| Crystal | Space group | Case | Theory | (0/-1) CTL above the VBM [eV] | (0/-1) CTL below the CBM [eV] |
|---|---|---|---|---|---|
| MgCdSn2As4 | I-4 | Li on Mg's site | r²SCAN+rVV10 with HSE06 band edges | 0.02 | 0.82 |